DFT results

At the HSE06 hybrid DFT level, monoclinic Rb$_3$PuO$_4$(OH)$_2$·H$_2$O in P2$_1$/c, no. 14 shows a computed E$_{gap}$ of 3.73 eV. According to r2SCAN+rVV10 shifted to the HSE06 gap, trigonal CsRbSeS in P3m1, no. 156 has a long-wavelength index of refraction of 1.86, an ion-clamped dielectric constant of 3.46, an index of refraction at 589 nm of 1.93, a Δn (long-wavelength limit) of 0.244, a refractive-index anisotropy at 589 nm of 0.283 and a photon energy at which the direct absorption coefficient reaches 1 μm⁻¹ of 2.71 eV.